Simulation summary

With HSE06, we obtain for rutile TiO2 (space group P42/mnm) a total spin moment of 0.00 μB/formula unit. With r2SCAN, we obtain for rhombohedral Al7CoLi3Ni3 (space group #148) a total spin moment of 0.00 μB/formula unit. Calculations on tetragonal GaInMg3Te4 (space group #119) with r2SCAN+rVV10 yield a total spin moment of 0.00 μB/formula unit. With r2SCAN, we obtain for tetragonal beryllium phosphorus nitride (space group #122) a total spin moment of 0.00 μB/formula unit. With WC, we obtain for tetragonal FePt3Zn2 (space group #123) a total spin moment of 3.61 μB/formula unit. Calculations on cubic AlGeNi (space group #216) with r2SCAN yield a total spin moment of 0.00 μB/formula unit. With r2SCAN, we obtain for Rb2PdCr9S16 (space group P1) a total spin moment of 0.00 μB/formula unit. Calculations on trigonal AgFeO6Ta (space group #149) with PBEsol (remark: another spin order may be lower) yield a total spin moment of 2.44 μB/formula unit. Calculations on tetragonal Co3Hf2Zr (space group #123) with PBEsol (remark: doubtful) yield a total spin moment of 1.32 μB/formula unit. With r2SCAN, we obtain for trigonal LiMnOs3 (space group #164) a total spin moment of 0.00 μB/formula unit. Calculations on tetragonal Ca4Sb2Te (space group #122) with r2SCAN+rVV10 yield a total spin moment of 0.00 μB/formula unit. Calculations on trigonal anhydrous magnesium chloride (space group #162) with r2SCANh yield a total spin moment of 0.00 μB/formula unit. With r2SCAN+D3, we obtain for hexagonal chromium gallium carbide (space group #194) (remark: in its own antiferromagnetic order) a total spin moment of 0.00 μB/formula unit. With r2SCAN, we obtain for tetragonal manganese nickel nitride (space group #115) a total spin moment of 0.00 μB/formula unit. Calculations on orthorhombic Ba2CuO6W (space group #36) with r2SCAN+U (remark: the magnetic order is undecided) yield a total spin moment of 1.0 μB/formula unit. With r2SCAN+SOC, we obtain for WFe2Ni (space group P4/mmm) a total spin moment of 2.07 μB/formula unit. With PBE, we obtain for Ta3Co20B6 (space group Fm-3m) a total spin moment of 13.75 μB/formula unit. With r2SCAN, we obtain for Zr2CoSb2 (space group F-43m) a total spin moment of 0.00 μB/formula unit. Calculations on cubic AlIr2V (space group #225) with MVS (remark: other calculations of this phase find no net moment) yield a total spin moment of 2.0 μB/formula unit. Calculations on Lu4Zr3O12 (space group R3) with r2SCAN yield a total spin moment of 0.00 μB/formula unit. With PBE+U, we obtain for orthorhombic Mn3O12Tl4V3 (space group #22) (remark: another spin order may be lower) a total spin moment of 6.86 μB/formula unit. With r2SCAN, we obtain for rhombohedral CaMoO6Sr2 (space group #146) a total spin moment of 0.00 μB/formula unit. With r2SCAN, we obtain for YCo5 (space group P6/mmm) a total spin moment of 7.76 μB/formula unit. With r2SCAN+rVV10, we obtain for triclinic C2HfO5 (space group #1) a total spin moment of 0.00 μB/formula unit.